MgSb5 [P-3m1]; r2SCAN+rVV10; conventional cell volume (Z = 1) 167.8 Å³